Simulation summary

Calculations on Ga2PdPt2 in #12 with r²SCAN yield a magnitude of e²qQ/h at the Ga site of 19.0 MHz and a highest pure quadrupole resonance frequency of gallium of 10.5 MHz.

With r2SCAN+rVV10, we obtain for CsErGeSe3 in P21/m an average partial charge on cesium by Bader partitioning of 0.80 e, an average partial charge on erbium by Bader partitioning of 1.89 e, an average partial charge on germanium by Bader partitioning of 0.58 e and an average partial charge on selenium by Bader partitioning of -1.09 e.

Calculations on Au4BaIn4 in #137 with r²SCAN yield a shortest Au–In bond length of 2.77 Å and a shortest Ba–Au bond length of 3.69 Å.

Calculations on KNaAs3 in Fmmm with r2SCAN+rVV10 yield a Vzz(K) of 1.03 ×10²¹ V/m², a quadrupole asymmetry parameter for potassium of 0.88, a magnitude of e²qQ/h at the K site of 1.51 MHz, a highest pure quadrupole resonance frequency of potassium of 0.846 MHz, a Vzz(Na) of 0.54 ×10²¹ V/m² and a quadrupole asymmetry parameter for sodium of 0.04.

Calculations on Ca2Cl6Pb in #162 (under biaxial strain of -0.75% in the (0001) plane) with HSE06+D3 yield a (0001) out-of-plane strain of 0.744 %.

Calculations on half-Heusler YPtSb(110) on top of monoclinic PrCuS2(001) with r2SCAN+rVV10 yield a W_sep of 1.38 J m⁻², a shortest nearest-neighbour distance across the interface of 2.48 Å and an interface dipole potential of -0.20 eV.

Calculations on Hf3TiV8 in Cm with r²SCAN yield a mass density of 8.43 g/cm3.

With r²SCAN, we obtain for Mo7Ti in #123 a calculated bandgap energy of 0.00 eV.